Calculated properties

PET-OMAD-S (machine-learned potential) predicts that Ga₇N₂As₃Sb₂ in R3m has a volume of the unit cell (hexagonal axes) of 871.6 Å³, a number of atoms in the cell of 42 and a volume per atom of 20.75 Å³.

PET-OMat-S (machine-learned potential) gives Cu₂IrReN₆ in R3̄ a volume of the unit cell (hexagonal axes) of 314.0 Å³, a number of atoms in the cell of 30 and a volume per atom of 10.47 Å³.

r2SCAN gives Al₃CoTi₂ in P4/mmm a volume of the unit cell (Z = 1) of 87.00 Å³.

LDA predicts that Ta2WTi in Fm-3m has a volume of the unit cell of 260.9 Å³ and a number of atoms in the cell of 16.

PBEsol gives Zn₄Pt₂Ba in I4/mmm a volume of the unit cell (Z = 2) of 238.7 Å³.

r2SCAN+rVV10 gives YSb₃S₆ in P2₁/m a volume of the unit cell of 472.2 Å³, a number of atoms in the cell of 20 and a volume per atom of 23.61 Å³.

vdW-DF2 gives AuLa₃N₃ in P4/mmm a volume of the unit cell of 139.2 Å³, a number of formula units Z of 1 and a volume per atom of 19.89 Å³.

r2SCAN predicts that SnIn₃AgAu₃ in Pmm2 has a volume of the unit cell of 170.5 Å³ and a number of atoms in the cell of 8.

HSE06 predicts that GaSbO₄ in Cmmm has a volume of the unit cell of 129.0 Å³ and a number of formula units Z of 2.

PET-OMat-S (machine-learned potential) predicts that Ti₂CdC in R3m has a volume of the unit cell (hexagonal axes, 12 atoms) of 182.5 Å³.

r2SCAN+rVV10 predicts that Bi₂AgMgBa in I4̄m2 has a volume of the unit cell (Z = 2) of 302.1 Å³ and a volume per atom of 30.21 Å³.

r2SCANh predicts that Ca₈Ni₁₅SiO₄₀ in Pm has a volume of the unit cell of 810.9 Å³ and a number of atoms in the cell of 64.

PBE+D3(BJ) predicts that Cu2O in Pn-3m has a volume of the unit cell of 78.77 Å³, a number of formula units Z of 2 and a volume per atom of 13.13 Å³.

r2SCAN gives Cr4Fe in I4/m a volume of the unit cell (10 atoms) of 112.8 Å³.

r2SCAN predicts that HfSr₂AsO₆ in P2₁/c has a volume of the unit cell (20 atoms) of 257.9 Å³.

PET-OMat-S (machine-learned potential) gives ZnBe₃Se₄ in P4̄3m a volume of the unit cell of 150.9 Å³ and a number of atoms in the cell of 8.

r2SCAN gives Au₄FeV in Cmmm (remark: doubtful) a volume of the unit cell (Z = 2) of 197.2 Å³ and a volume per atom of 16.43 Å³.

SevenNet-l3i5 (machine-learned potential) predicts that TaSe₂ in P2₁/c has a volume of the unit cell (12 atoms) of 268.6 Å³.

r2SCAN gives TaInAg₂O₅ in P4mm a volume of the unit cell (Z = 1) of 130.0 Å³ and a volume per atom of 14.44 Å³.

SG4 predicts that GaAl₅ in Cmmm has a volume of the unit cell of 195.3 Å³ and a number of atoms in the cell of 12.

r2SCAN+rVV10 predicts that Pt₃PdFe₄ in I4/mmm has a volume of the unit cell of 219.2 Å³, a number of atoms in the cell of 16 and a volume per atom of 13.70 Å³.

PBEsol predicts that HfZr2SiO8 in Pmmm has a volume of the unit cell of 138.3 Å³ and a number of atoms in the cell of 12.

r2SCAN predicts that Al₅CuHf₂ in P4/mmm has a volume of the unit cell (8 atoms) of 130.0 Å³.

r2SCAN gives Ga₂In₂AsP₃ in C2 a volume of the unit cell of 375.2 Å³ and a number of formula units Z of 2.